Formula; Space group; Theory; Unit-cell volume (Z = 2) [Å³]
UPdSn; P63/mmc; DFT (PBEsol); 118.6